We ran LDA on LiK3 (Fm-3m) and found that its unit cell volume is 802.3 Å³, its number of formula units Z is 4 and its volume per atom is 50.15 Å³. We ran PET-OMat-S (machine-learned potential) on Cd4TeS2Se (Cm) and found that its volume of the unit cell is 471.4 Å³ and its number of formula units Z is 2. We ran r²SCAN on Sn5Ge4Si (Imm2) and found that its cell volume V is 567.7 Å³ and its number of formula units Z is 2. When Ru2BaNaO8 (C2/m) is calculated with r²SCAN, the volume of the conventional unit cell (24 atoms) is 392.9 Å³ and the volume per atom is 16.37 Å³.